Computed values

NaBN2H6 (space group P21/c); r2SCAN meta-GGA; hole effective mass along [010]: 8.4 m_e; hole effective mass at 7° from the c axis: 9.2 m_e; hole mass 7° off the bc-plane normal: 15 m_e